Simulation summary

GeH3Cl (Cmc21) by rev-vdW-DF2 → cell volume (20 atoms) 324.2 Å³
Ba3La3Cu6O14 (Fmm2) by r2SCAN+rVV10 → cell volume 1396 Å³, number of formula units Z 4
Cd4SSe3 (Pm) by r2SCAN-L → cell volume (8 atoms) 226.5 Å³
Rb2PdSeS (C2/m) by SCAN+rVV10 → cell volume (Z = 4) 547.0 Å³
Sc6As2PSb3 (C2/m) by HSE06 → cell volume (24 atoms) 537.3 Å³, volume per atom 22.39 Å³
Pd2NiPtGe4 (Pm) by PBEsol → cell volume 122.1 Å³, number of atoms in the cell 8, volume per atom 15.27 Å³
Cs2HfTe2Se (C222_1) by r2SCAN → cell volume (24 atoms) 1027 Å³
C15 YAl2 by MACE-MPA-0 (machine-learned potential) → cell volume 488.9 Å³, number of atoms in the cell 24
Li2PdSi (R-3m) by r2SCAN → cell volume (hexagonal axes, 24 atoms) 317.0 Å³
Li2AgInCl6 (R3) by PBEsol → cell volume (hexagonal axes) 633.5 Å³, number of atoms in the cell 30, volume per atom 21.12 Å³
ZrFeGe2 (Pbam) by r2SCAN → cell volume (Z = 12) 762.2 Å³, volume per atom 15.88 Å³
SrAl2HfO6 (P-6m2) by PBEsol → cell volume (10 atoms) 130.3 Å³